DFT results

FeF4 [No. 109] by HSE06 hybrid DFT → magnetization M 0.00 Bohr magnetons per atom